Simulation summary

With PET-MAD-S 1.6 (machine-learned potential), we obtain for Mo2NbTaZr4N8 in Fmm2 a unit cell volume of 708.7 Å³ and a number of atoms in the cell of 64.
With SevenNet-0 (machine-learned potential), we obtain for Co8Ti3ZrSc4 in Pm-3m a volume of the unit cell (16 atoms) of 234.9 Å³.
With DFT (r2SCAN), we obtain for Nb4Hf2C3 in C2/m a cell volume V (18 atoms) of 265.2 Å³.
With DFT-PBE, we obtain for NiTiTe4 in P2/m a unit-cell volume (Z = 1) of 160.6 Å³ and a volume per atom of 26.77 Å³.
Calculations on LaBiIn2O6 in Pmn21 with DFT (r2SCAN) yield a volume of the conventional unit cell (20 atoms) of 278.9 Å³.
With r²SCAN+rVV10, we obtain for MnUSbN in P4/nmm a unit-cell volume of 151.4 Å³ and a number of formula units Z of 2.
With r²SCAN+rVV10, we obtain for Rb2MnF5Br in I4mm a unit cell volume of 332.2 Å³, a number of formula units Z of 2 and a volume per atom of 18.45 Å³.
With HSEsol+SOC, we obtain for W2Al in I4/mmm a cell volume V of 91.22 Å³ and a number of formula units Z of 2.
With DFT (r2SCAN), we obtain for SnZrO4 in Pc a unit cell volume of 141.9 Å³ and a number of formula units Z of 2.
With OFR2, we obtain for GaIn2NaI4 in P2/m a unit cell volume (8 atoms) of 290.9 Å³.
With DFT (r2SCAN), we obtain for γ-bismuth triborate a conventional cell volume of 363.2 Å³ and a number of atoms in the cell of 40.
Calculations on V2HgO4 in I4_1/a with PBE+U yield a unit cell volume of 357.0 Å³ and a number of atoms in the cell of 28.
Calculations on In3S4 in C2/m with DFT (r2SCAN) yield a cell volume V (Z = 2) of 324.1 Å³.
Calculations on PdHf2C in Cmcm with SevenNet-l3i5 (machine-learned potential) yield a unit cell volume (16 atoms) of 250.2 Å³.
Calculations on V2TiO6 in Pmn2_1 with r²SCAN+U yield a unit-cell volume of 362.2 Å³ and a number of formula units Z of 4.
Calculations on titanium monotelluride (TiTe) in P4/nmm with r²SCAN+rVV10 yield a conventional cell volume of 90.44 Å³, a number of atoms in the cell of 4 and a volume per atom of 22.61 Å³.